formula; space group; theory; result
LiCuMn2O6; No. 8; r2SCAN+U; "electron density of states mass 4.9 m_e; effective density of conduction states at 300 K 2.7e+20 per cm³; distance to the next conduction band of its spin 0.02 eV; hole mass 5.2 m_e; hole density of states mass 8.1 m_e; effective density of valence states at 300 K 5.8e+20 per cm³"
CaSnO3; No. 63; DFT (r2SCAN); "rms displacement at 298 K (Ca, a) 0.069 Å; rms displacement at 298 K (Ca, b) 0.074 Å; rms displacement at 298 K (Ca, c) 0.089 Å; rms displacement at 298 K (Sn, a) 0.054 Å; rms displacement at 298 K (Sn, b) 0.059 Å; rms displacement at 298 K (Sn, c) 0.056 Å"